Calculated properties

Formula, Symmetry, Case, Functional, Remark, net magnetization [μ_B/atom]
PaLiNaSe3, "P2_1/m, #11", -, r2SCAN+rVV10, -, 0.00
Os9Sc27C34, "Cm, #8", -, r2SCAN+rVV10, -, 0.00
MnKFrBr4, "P2_1/m, #11", -, r2SCAN+U+rVV10, -, 0.00
Ir9NiCr2, "P4/mmm, #123", -, DFT-r2SCAN, -, 0.12
GaFe7, "Fm-3m, #225", -, r2SCAN+rVV10, -, 2.35
Ba3Te2, "R-3m, #166", -, r2SCAN+rVV10, -, 0.01
CoPd5, R32, -, DFT-PBEsol, -, 0.65
TaInF8, "P2_1/c, #14", -, r2SCAN+rVV10, -, 0.00
Ga3Np, "P4/mmm, #123", "+2.25% uniaxial strain along [110], other dimensions held", DFT-r2SCAN, not the ground state, 0.00
NbBi2O5, "P-1, #2", -, r2SCAN+rVV10, -, 0.00
FeCaBa2O6(110) surface, "Fm-3m, #225", 5.8 Å film, HSE12s, -, 0.20
Ti3PbO7, "P2_1/m, #11", -, DFT-r2SCAN, -, 0.00
Pt2MoSe4Te2, "C2/m, #12", -, r2SCAN+rVV10, -, 0.27
ZrNp2Li3S6, "C2/m, #12", -, DFT-r2SCAN, -, 0.00
InIrCa2O6, "C2/m, #12", -, DFT (LDA), -, 0.16
RhCr7Sr16Sb8O48, "I4/m, #87", -, r2SCAN+U, -, 0.04
Al3Ni2Y2, "C2/m, #12", -, DFT-r2SCAN, -, 0.10
TiWP3O12, "R3c, #161", -, r2SCAN+U, -, 0.00
γ′-Co3Ti, -, +0.75% biaxial strain in the (001) plane, WC, -, 0.68
Na2NiO2, P-3m1, -, DFT-r2SCAN, -, 0.31
La5Pd2O12, C2/m, -, DFT-r2SCAN, -, 0.05
OsBaF6, "R-3, #148", -, DFT-r2SCAN, -, 0.25
KNpF4, Cmmm, -, r2SCAN+U, -, 0.00
Sc5Ge4, C2/m, -, DFT-r2SCAN, -, 0.11
Ta2MnFeIr2Zn2, P-4m2, -, DFT-r2SCAN, -, 0.19
ReMoW6Si16, "Pmma, #51", -, DFT-r2SCAN, -, 0.00
RuCoCu2Al2, Fmm2, -, HSEsol, -, 0.50
CoNi2, -, "(0001) film, about 12 Å thick ({111} on the underlying cubic axes), with Pt for the outermost Ni", BLYP, -, 0.86
FeAl2Ge, P42/mnm, -, DFT-r2SCAN, -, 0.25
vanadium(IV) carbonate (V(CO3)2), "P-1, #2", -, r2SCAN+U+rVV10, -, 0.00
FeW3P6O24, "P1, #1", -, r2SCAN+U, -, 0.06
NiLaBaSe3, "Cmcm, #63", -, r2SCAN+rVV10, -, 0.00